{"formula": "SrNi4O8", "sg": "#166", "xc": "r2SCAN", "cell volume V (hexagonal axes) [Å³]": 496.1, "number of atoms in the cell": 39}
{"formula": "Ba2BiInSe5", "sg": "#36", "xc": "vdW-DF-cx", "cell volume V (36 atoms) [Å³]": 1072}